DFT results

formula & symmetry & functional & mean-field transition temperature T_MF [K] & Curie–Weiss temperature [K] & spin-wave bandwidth [meV] \\
\hline
V₃Cr₃As₂ & R32 & r2SCAN meta-GGA & 236 & -492 & 381 \\